DFT results

Calculations on the a-Y0.6Ti0.4O1.7–GaN interface with r²SCAN with hybrid band edges (remark: a learned potential made the glass; this method failed a lab check: barrier for electrons) yield a conduction band offset (CBO, Y0.6Ti0.4O1.7 relative to GaN) of 1.219 eV. With r²SCAN+rVV10 with HSE06 band edges, we obtain for a film of tetragonal CoPt (001) on tetragonal BaHfN2 (001) (remark: this method failed a lab check: a barrier's change between two metals on one substrate) an E_c − E_F at the interface of 1.80 eV and an E_F − E_v at the interface of 0.34 eV. With r²SCAN+rVV10 with HSE06 band edges, we obtain for Fm-3m Ag(111) on P-3m1 Sm2O2Se(01-11) (remark: this method failed a lab check: a barrier's change between two metals on one substrate; 4f levels left out) an E_c − E_F at the interface of 1.26 eV and an E_F − E_v at the interface of 1.71 eV. With r²SCAN+rVV10 with HSE06 band edges, we obtain for a film of body-centered cubic V (100) on orthorhombic Na3AgO2 (110) (remark: this method failed a lab check: a barrier's change between two metals on one substrate) an E_c − E_F at the interface of 0.536 eV and an E_F − E_v at the interface of 1.76 eV. Calculations on the a-B0.5Hf0.5O1.07N0.46–GaN interface with r²SCAN with hybrid band edges (remark: a learned potential made the glass; this method failed a lab check: barrier for electrons) yield a conduction band offset (CBO, B0.5Hf0.5O1.07N0.46 relative to GaN) of 1.955 eV. With r²SCAN+rVV10 with HSE06 band edges, we obtain for a film of monoclinic Ni3Sn4 (100) on rhombohedral YOF (0001) (remark: this method failed a lab check: a barrier's change between two metals on one substrate) an E_c − E_F at the interface of 2.56 eV and an E_F − E_v at the interface of 4.10 eV. Calculations on a Ti2AlN/CdS (10-10) stack with r²SCAN with HSE06 band edges (remark: this method failed a lab check: a barrier's change between two contacts on one III–V crystal; this method failed a lab check: a barrier's change between two nitrides or other such compounds on Si or Ge) yield an E_c − E_F at the interface of 0.10 eV and an E_F − E_v at the interface of 2.06 eV. With r²SCAN+rVV10 with HSE06 band edges, we obtain for Sb (0001)/B2O3 (01−11) an E_c − E_F at the interface of 3.31 eV. Calculations on YAs on 6H-SiC(000-1) with r²SCAN with HSE06 band edges (remark: this method failed its lab check) yield an E_c − E_F at the interface of 2.72 eV and an E_F − E_v at the interface of 0.19 eV. With r²SCAN with hybrid band edges, we obtain for the a-B2O3–GaN interface (remark: a learned potential made the glass; this method failed a lab check: barrier for electrons) a conduction band offset (CBO, B2O3 relative to GaN) of 4.69 eV. With r²SCAN+rVV10 with HSE06 band edges, we obtain for a film of orthorhombic ScSi (010) on cubic InSb (110) (remark: this method failed a lab check: a barrier's change between two metals on one substrate) an E_c − E_F at the interface of 0.00765 eV and an E_F − E_v at the interface of 0.0811 eV. Calculations on a film of TiSi2 (010) [Cmcm] on layered hexagonal MgMoN2 (0001) with r²SCAN+rVV10 with HSE06 band edges (remark: this method failed a lab check: a barrier's change between two metals on one substrate) yield an E_c − E_F at the interface of 1.55 eV and an E_F − E_v at the interface of -0.27 eV. Calculations on Pm-3m ZrRu(100) on Fm-3m BaS(100) with r²SCAN+rVV10 with HSE06 band edges (remark: this method failed a lab check: a barrier's change between two metals on one substrate) yield an E_c − E_F at the interface of 0.341 eV and an E_F − E_v at the interface of 2.72 eV. Calculations on a film of cubic LuRh2 (110) on cubic AlSb (110) with r²SCAN+rVV10 with HSE06 band edges (remark: this method failed a lab check: a barrier's change between two metals on one substrate) yield an E_c − E_F at the interface of 0.97 eV and an E_F − E_v at the interface of 0.59 eV. Calculations on a film of hexagonal Ta3AlC2 (0001) on cubic Rb2Te (111) with r²SCAN+rVV10 with HSE06 band edges (remark: this method failed a lab check: a barrier's change between two metals on one substrate) yield an E_c − E_F at the interface of -0.171 eV and an E_F − E_v at the interface of 2.69 eV. With r²SCAN with HSE06 band edges, we obtain for a CaSi/Ga2AsSb (110) stack (remark: this method failed a lab check: a barrier's change between two contacts on one III–V crystal; this method failed a lab check: a barrier's change between two nitrides or other such compounds on Si or Ge) an E_c − E_F at the interface of 0.10 eV and an E_F − E_v at the interface of 0.32 eV.